* NiK2Cl6 (space group Fm-3m, no. 225): r²SCAN+rVV10 cell volume V 846.0 Å³, number of formula units Z 4
* Be2TeSe (space group P-4m2): r2SCAN volume of the conventional unit cell 79.48 Å³, number of atoms in the cell 4, volume per atom 19.87 Å³
* PtCu3Al8 (space group C222): PET-OMat-S (machine-learned potential) cell volume V (24 atoms) 368.4 Å³
* Ta3AlB8 (space group P6/mmm): r2SCAN cell volume 108.2 Å³, number of atoms in the cell 12